Simulation summary

Calculations on SrLaFeSnO6 (Pc, monoclinic) with DFT-r2SCAN yield a mean-field transition temperature T_MF of 74 K and a θ_CW of -183 K.